Calculated properties

Crystal & Symmetry & System & Theory & Remark & Result \\
\hline
Ba2OSe & Pmn2_1 & oxygen self-interstitial & r2SCAN+rVV10 with HSE06 band edges & further charges may be stable & relaxation energy (electron capture at charge -1) 1.32 eV \\
YAl3N4 & Cm & interstitial nickel & HSE06 & further charges may be stable & relaxation energy (hole capture at charge 0) 0.62 eV; mean phonon energy (hole capture at charge 0) 72 meV; lower bound on the Huang Rhys factor (hole capture at charge 0) 8.5; emission width at 300 K (hole capture at charge 0) 0.53 eV \\